Simulation summary

| Crystal | Symmetry | Case | Functional | Remark | Result |
|---|---|---|---|---|---|
| C8H6O2N2S4 | P-1 | - | HSE06 | - | computed VBM–CBM gap 1.80 eV |
| C | Fd-3m | H_i-Be_C associate | HSE06 | at or just beyond a band edge in HSE06 | transition level ε(+/0) measured from the VBM -0.08 eV; transition level ε(+/0) measured down from the CBM 5.38 eV |
| BaCu2SnS4 | P3121 | Sb on Sn's site | r2SCAN with HSE06 band edges | - | ZPL energy for hole capture by the 0 charge state 0.88 eV; Franck–Condon shift for hole capture at charge 0 0.24 eV; avg. phonon energy (h⁺ capture at q = 0) 27 meV; lower-bound estimate of the Huang–Rhys parameter S for hole trapping in charge state 0 8.7; classical energy barrier for hole capture by multiphonon emission at charge 0 0.45 eV; emission peak energy for radiative hole capture in charge state 0 0.65 eV |
| WCoCu | Imm2 | on the lattice of WCoPt | r2SCAN | - | minimum optical phonon frequency ω_min at the Γ point (imaginary modes negative) 109.0 cm^-1 |
| TlBiCoF6 (thallium bismuth cobalt fluoride) | P3 | - | r2SCAN+U | - | closest Co–F contact distance 2.03 Å; closest Bi–F contact distance 2.20 Å; closest Tl–F contact distance 2.71 Å |
| VS3 (vanadium sulfide) | P21/m | at 600 kelvin | r2SCAN+rVV10 | - | third-order force as a percentage of the second-order force for classical thermal displacements 23; 4ph percentage of the scattering rate of heat-carrying modes 19; off-diagonal contribution to lattice thermal conductivity in percent 6 |
| KHgSnBr5 (potassium mercury tin bromide) | C2/c | - | r2SCAN+rVV10 | - | ΔHf -0.97 eV atom⁻¹ |
| La-Ni-Pd-Sn compound La3NiPd2Sn3 | P-62m | - | r2SCAN | - | worst-axis ρ0λ 83.0 ×10⁻¹⁶ Ω m² |
| MgPb3SnSe5 (magnesium lead tin selenide) | R3m | - | PET-OMAD-S (machine-learned potential) | - | bulk modulus B 51 GPa |
| Sn2Pt2S7Te | Cm | under +3.6% shear between [001] and [010] | HSE06 | - | minimum optical phonon frequency ω_min at the Γ point (imaginary modes negative) 71.57 cm^-1 |
| Rh-Pd-Sn compound RhPdSn | P63/mmc | - | r2SCAN | - | imaginary part of the interband dielectric function at 3 eV 9.6; imaginary part of the interband dielectric function at 5 eV 9.1 |
| La2Te5 (lanthanum telluride) | Cmcm | - | r2SCAN+rVV10 | - | mass density 6.75 g/cm³; formation energy ΔEcp relative to the most competing phases 1 meV/atom; cohesive energy 4.39 eV atom⁻¹; density of states at the Fermi level 0.18 per eV per atom |
| Cd2HgZnSe4 (cadmium mercury zinc selenide) | Cm | -1.6% (001) biaxial strain | HSE06 | - | V/N 27.2 Å^3/atom |
| Pd4Se3S5 | P3m1 | - | vdW-DF3-opt1 | doubtful: it includes the strain energy of another functional's geometry | mixing enthalpy with respect to P-3m1 PdSe2 and P-3m1 PdS2 2.683 meV/atom |
| SrCu(TeO3)2 | C2/c | - | r2SCAN | - | vib. free energy (50 K) 58 meV/atom; vib. free energy (100 K) 55 meV/atom; vib. free energy (200 K) 41 meV/atom; vib. free energy (298 K) 19 meV/atom; vib. free energy (600 K) -87 meV/atom; vib. free energy (1000 K) -283 meV/atom |
| Be2C (beryllium carbide) | Fm-3m | vanadium at the Be position | r2SCAN with HSE06 band edges | - | no. of unpaired e⁻ (charge +3) 0.00; no. of unpaired e⁻ (charge +2) 1; no. of unpaired e⁻ (charge +1) 2; no. of unpaired e⁻ (charge 0) 3 |